Calculated properties

When recoil-free γ-ray resonance absorption by ruthenium-99 in Ni6RuGa (space group Fmmm, No. 69) is calculated with r²SCAN, the isomer shift against Ru metal (Ru) is -0.15 mm/s, the quadrupole coupling (Ru) is 0.20 mm/s, the field gradient Vzz (Ru) is 2.55 ×10²¹ V/m² and the field gradient's asymmetry (Ru) is 0.61.

We ran r²SCAN on ZnIn5 (space group C2/m, No. 12) and found that its resistivity times mean free path along worst axis is 8.81 ×10⁻¹⁶ Ω m².

We ran r²SCAN on SrZnP (space group C2/m, No. 12) (remark: without LO-TO splitting) and found that its top optical phonon is 260 cm-1.

We ran r2SCAN+U on CoRhAsO6 (space group P-31c) and found that its states at the Fermi level per eV per atom of its element (Co 3d) is 0.030, its states at the Fermi level per eV per atom of its element (Rh 4d) is 0.16, its states at the Fermi level per eV per atom of its element (As 4s) is 0.004, its states at the Fermi level per eV per atom of its element (As 4p) is 0.002 and its states at the Fermi level per eV per atom of its element (O 2p) is 0.033.

When Ba2ZnGe2O7 (space group P-421m) is calculated with HSE06, the calculated least direct gap is 5.19 eV, the density is 5.06 g/cm³ and the energy above competing phases is -20 meV/atom.

When Y2Ir2Cu (space group Immm, No. 71) is calculated with PBEsol with spin–orbit coupling, the superconducting gap is 0.17 meV, the gap spread is 68 %, the London penetration depth is 69 nm, the coherence length is 290 nm, the Sommerfeld coefficient with phonon enhancement is 13 mJ/(K² mol of formula units) and the states of both spins at Fermi level is 0.72 per eV per atom.

When a Vac_Zr^0 center in cubic zirconium carbide (Zr-rich) is calculated with r²SCAN, the defect formation energy is 8.46 eV.

When electrons in AgCd2AlO4 (space group I-42m) is calculated with r2SCAN with spin–orbit coupling (remark: The undoped crystal's own electrons and holes change the coefficient by 10 μV/K or more up to 10¹⁸ per cm³ at 300 K, up to 10¹⁹ at 600 K and up to 10¹⁹ at 900 K, and the second set's often at heavier doping and lower temperature too. Those values hang on the gap, and on giving electrons and holes the same relaxation time. r2SCAN usually makes a gap too narrow. HSE06 gives these bands a gap of 1.34 eV), the Seebeck coefficient at 600 K (doping 1e+18 per cm³) is -160 μV/K, the Seebeck coefficient at 600 K (doping 1e+19 per cm³) is -166 μV/K and the Seebeck coefficient at 600 K (doping 1e+20 per cm³) is -72 μV/K.

We ran r²SCAN on Li4HgP2 (space group R-3m) and found that its hole mass (harmonic mean over directions) is 0.620 m_e.

We ran HSE06 on Rb2PtSb2 (space group Cmcm) and found that its calculated least direct gap is 1.23 eV, its calculated band gap with spin-orbit coupling is 1.12 eV and its calculated least direct gap with spin-orbit coupling is 1.15 eV.

We ran rVV10 on CaClI (space group C2/m, No. 12) and found that its lowest optical phonon at the zone centre (negative if imaginary) is 40.85 cm⁻¹.

When Sc3MnGa2 (space group Cmmm, No. 65) is calculated with r²SCAN, the reflectance (450 nm) is 47 %, the reflectance (550 nm) is 50 %, the reflectance (633 nm) is 49 % and the reflectance (650 nm) is 49 %.

We ran r2SCAN+rVV10 on a-Hf0.56Al0.35Si0.09O1.11N0.48 (remark: a learned potential made the glass; this method failed its lab check; its conductivities tend to be low) and found that its Allen-Feldman thermal conductivity (600 K) is 0.987 W/(m K).

We ran r²SCAN on CrMn2Fe (space group Fm-3m) and found that its energy of formation is 0.05 eV/atom.

When a F_O center in TiSn3O8 (space group Immm, No. 71) (site 8m at 0.24 0 0.19) is calculated with r2SCAN with HSE06 band edges (remark: further charges may be stable), the zero phonon line (hole capture at charge 0) is 3.04 eV, the relaxation energy (hole capture at charge 0) is 0.80 eV, the mean phonon energy (hole capture at charge 0) is 76 meV, the lower bound on the Huang Rhys factor (hole capture at charge 0) is 10.4, the classical barrier to nonradiative capture (hole capture at charge 0) is 1.58 eV and the emission peak if radiative (hole capture at charge 0) is 2.25 eV.

When Y8Si6BPO28 (space group Cm) (no spin) is calculated with r2SCAN0, the volume is 12.6 Å³/atom.

When TlSi15As (space group P3m1, No. 156) is calculated with r²SCAN, the net moment is 0.00 μB/atom.

When CoPdPt2 (space group R-3m) is calculated with r²SCAN, the states at the Fermi level per eV per atom of its element (Co 3d) is 1.19, the states at the Fermi level per eV per atom of its element (Pd 4d) is 0.64 and the states at the Fermi level per eV per atom of its element (Pt 5d) is 0.58.

When Ti6TlInN2 (space group P4/mmm, No. 123) is calculated with vdW-DF2, the volume is 15.8 Å³/atom.

We ran r²SCAN on Zr4AgSi4 (space group C2/m, No. 12) and found that its bulk modulus is 145 GPa.

When Fm-3m SrSe(100) on F-43m BeS(100) is calculated with r2SCAN+rVV10 with HSE06 band edges, the valence offset (film less substrate) is 0.98 eV and the conduction offset (film less substrate) is -0.16 eV.

We ran r2SCAN+rVV10 on ordered Mg0.5Hg0.25Cd0.25Se (space group I-42m, No. 121) and found that its elongation of the equilibrium shape is 1, its flatness of the equilibrium shape is 1.16, its share of the equilibrium shape on its main form of face is 52 %, its mean surface energy of the equilibrium shape is 0.50 J/m², its formation energy of a 5 nm particle is -0.843 eV per atom and its sphericity of the equilibrium shape is 0.91.

We ran r²SCAN on TbCuAs2 (space group P4/nmm) and found that its field gradient Vzz (Cu) is 0.95 ×10²¹ V/m², its field gradient's asymmetry (Cu) is 0.00, its quadrupole coupling size (Cu) is 5.05 MHz and its highest NQR line (Cu) is 2.53 MHz.

When Ba2InGaS5 (space group Cmc21) is calculated with r2SCAN+rVV10 and r2SCAN, the strongest infrared line is 194 cm-1, the strongest infrared line's intensity is 492 km/mol, the total infrared intensity is 3324 km/mol and the highest polar longitudinal frequency is 393 cm-1.

When Al3PAs2 (space group P3m1, No. 156) is calculated with evGW0@PBEsol, the calculated smallest direct gap is 2.682 eV.

When Li4Sc3NpTe8 (space group R-3m, No. 166) is calculated with r2SCAN+rVV10, the energy of formation is -1.34 eV/atom.

When a-C0.56H0.44 (ρ = 2.476 g/cm³) is calculated with r2SCAN+rVV10 (remark: a learned potential made the glass; the glass is under strong stress), the Cahill-Pohl minimum thermal conductivity at 300 K is 2.1 W/(m K), the Cahill-Pohl minimum thermal conductivity at high temperature is 5.8 W/(m K), the longitudinal speed of sound is 13.9 km/s and the transverse speed of sound is 7.94 km/s.

We ran r²SCAN on Sr6Ir(CN2)2N3 (space group P21212, No. 18) and found that its energy above hull is 0.0 meV/atom, its cohesive energy is 5.02 eV/atom, its density is 4.95 g/cm³ and its formation energy with spin-orbit coupling is -0.857 eV/atom.

When Gd2MgSiO6 (space group P21/c, No. 14) is calculated with HSE06, the calculated band gap is 6.92 eV.

When NaCaBiBr6 (space group P-31c) is calculated with r2SCAN shifted to the HSE06 gap with spin–orbit coupling, the onset of direct absorption at 1 per μm is 3.42 eV, the calculated onset above band gap is 0.06 eV, the onset of direct absorption at 10 per μm is 3.42 eV, the direct absorption at 589 nm is 0.00 per μm and the efficiency of an ideal solar cell 0.5 μm thick by direct absorption is 1.6 %.

We ran r²SCAN on the (10-10) surface plane of dimolybdenum carbide (Mo2C) (space group P-31m, No. 162) (13.5 Å film) and found that its work function is 4.39 eV. Measurements on Mo2C (phase not stated) find a work function of 4.74 eV.

We ran r²SCAN on ordered Sc3.5In1.5N (space group Cmmm, No. 65) and found that its rms displacement along one axis at 0 K (Sc) is 0.044 Å, its rms displacement along one axis at 0 K (In) is 0.037 Å and its rms displacement along one axis at 0 K (N) is 0.054 Å.